- Li2IrSn (space group No. 216): PBE volume of the unit cell (16 atoms) 248.0 Å³, volume per atom 15.50 Å³